Simulation summary

[r2SCAN] La3Pd2CuIn3 (space group P-62m): principal component of the electric field gradient at the indium site = 4.64 ×10²¹ V/m², asymmetry parameter of the electric field gradient at In = 0.76, absolute value of eQV_zz/h at the indium nucleus = 86.7 MHz, highest pure quadrupole resonance frequency of indium = 13.8 MHz
[r2SCAN] monoclinic Pd₂IrTe₄ (space group C2/m): principal component of the electric field gradient at the palladium site = 1.66 ×10²¹ V/m², asymmetry parameter of the electric field gradient at Pd = 0.22, absolute value of eQV_zz/h at the palladium nucleus = 26.5 MHz, highest pure quadrupole resonance frequency of palladium = 7.87 MHz
[r2SCAN+rVV10] RbLiBa2I6 (space group R3): principal component of the electric field gradient at the rubidium site = 1.32 ×10²¹ V/m², asymmetry parameter of the electric field gradient at Rb = 0.00, absolute value of eQV_zz/h at the rubidium nucleus = 4.28 MHz, highest pure quadrupole resonance frequency of rubidium = 2.14 MHz, principal component of the electric field gradient at the lithium site = 0.00 ×10²¹ V/m²
[r2SCAN+rVV10] orthorhombic Rb₂ZrTiS₅ (space group Cmc2₁): principal component of the electric field gradient at the zirconium site = 5.66 ×10²¹ V/m², asymmetry parameter of the electric field gradient at Zr = 0.70, absolute value of eQV_zz/h at the zirconium nucleus = 24.1 MHz, highest pure quadrupole resonance frequency of zirconium = 6.70 MHz, principal component of the electric field gradient at the titanium site = -3.34 ×10²¹ V/m², asymmetry parameter of the electric field gradient at Ti = 0.67
[r2SCAN+U] FeIn3Ti2O10 (space group P21): principal component of the electric field gradient at the iron site = 2.79 ×10²¹ V/m², asymmetry parameter of the electric field gradient at Fe = 0.99
[r2SCAN] Fe6CoAl (space group P4/mmm): principal component of the electric field gradient at the cobalt site = -1.22 ×10²¹ V/m², asymmetry parameter of the electric field gradient at Co = 0.00, absolute value of eQV_zz/h at the cobalt nucleus = 12.4 MHz, highest pure quadrupole resonance frequency of cobalt = 2.66 MHz, principal component of the electric field gradient at the aluminum site = 0.05 ×10²¹ V/m², asymmetry parameter of the electric field gradient at Al = 0.00
[r2SCAN] orthorhombic ScRu₆Ga₅ (space group Cmmm): principal component of the electric field gradient at the scandium site = -0.15 ×10²¹ V/m², asymmetry parameter of the electric field gradient at Sc = 0.49, absolute value of eQV_zz/h at the scandium nucleus = 0.798 MHz, highest pure quadrupole resonance frequency of scandium = 0.167 MHz
[r2SCAN] tetragonal HfZrNi₂Cu₂Al₂ (space group P4̄m2): principal component of the electric field gradient at the hafnium site = 1.28 ×10²¹ V/m², asymmetry parameter of the electric field gradient at Hf = 0.00, absolute value of eQV_zz/h at the hafnium nucleus = 104 MHz, highest pure quadrupole resonance frequency of hafnium = 22.4 MHz, principal component of the electric field gradient at the zirconium site = -0.39 ×10²¹ V/m², asymmetry parameter of the electric field gradient at Zr = 0.00